Computed values

TiMnCsBr6 (C2)
functional: r2SCAN+U+rVV10
distance to the convex hull: 53 meV/atom
density ρ: 3.65 g cm⁻³

Mg2AlSbN4 (Pmn21)
functional: DFT (r2SCAN)
E_f: -0.81 eV atom⁻¹

Ru2ThGe2 (I4/mmm)
functional: DFT (r2SCAN)
remark: metallic, and in good metals electrons carry most of the heat
bulk modulus divided by modulus of rigidity: 2.08
longitudinal elastic wave velocity (v_l): 5.04 km s⁻¹
shear-wave speed c_s: 2.72 km s⁻¹
mean sound speed: 3.04 km s⁻¹
Debye temperature: 344 K
minimal lattice thermal conductivity (k_min): 0.84 W/m·K

In2MgPd3 (P-3m1)
functional: DFT (PBEsol)
density ρ: 9.542 g cm⁻³
mean NN distance: 2.763 angstrom
cell length a: 4.553 angstrom
c-axis lattice parameter: 5.557 angstrom
mean nearest-neighbour (NN) distance of indium for a coordination number of 8: 2.782 angstrom
mean nearest-neighbour (NN) distance of magnesium for a coordination number of 8: 2.793 angstrom

Hf2Eu2O7 (Fd-3m)
functional: DFT (r2SCAN)
distance to the convex hull: 0.0 meV/atom
cohesion energy: 6.92 eV atom⁻¹
density ρ: 8.70 g cm⁻³
E_form (SOC): -3.568 eV atom⁻¹

W2Ti3O12 (Pbcn)
functional: DFT (r2SCAN)
conduction-band density-of-states effective mass: 2.4 m_0
effective density of states at the conduction band edge at 300 K: 9.1e+19 per cm³
ΔE to next CB: 0.00 eV
hole effective mass: 4.1 m_0
valence-band density-of-states effective mass: 5.1 m_0
effective density of states in the valence band at 300 K: 2.9e+20 per cm³

orthorhombic SnCa2, holes
functional: HSE06 + SOC
Seebeck coefficient S at T = 300 K and doping concentration 1e+18 cm⁻³: 391 uV/K
Seebeck coefficient S at T = 300 K and doping concentration 1e+19 cm⁻³: 202 uV/K
Seebeck coefficient S at T = 300 K and doping concentration 1e+20 cm⁻³: 66 uV/K

Mg2Be2SeTe3 (P-4m2)
functional: hybrid DFT (HSE06)
calculated VBM–CBM gap: 2.77 eV

beta-Si3N4, (Si_N + C_N) complex
functional: hybrid DFT (HSE06)
remark: the host may rearrange around C_N–Si_N(+2)
ε(0/+2) − E_v: 0.86 eV
E_c − ε(0/+2): 4.92 eV

Al5Cu6 (Cmmm)
functional: DFT (r2SCAN)
ε_2^inter(0.5 eV): 49
ε_2^inter(0.75 eV): 56
ε_2^inter(1 eV): 34
ε_2^inter(1.25 eV): 26
ε_2^inter(1.5 eV): 29
ε_2^inter(2 eV): 36

Hg3CdSSeTe2 (Cm)
functional: PET-MAD-S 1.6 (machine-learned potential)
lowest zone-center optical phonon frequency (negative if imaginary): 22.19 cm-1

KBC (P63/mmc)
functional: SevenNet-0 (machine-learned potential)
remark: doubtful: it relaxed to a cell whose proportions differ from the given one's by over 8%
lowest zone-center optical phonon frequency (negative if imaginary): -161.9 cm-1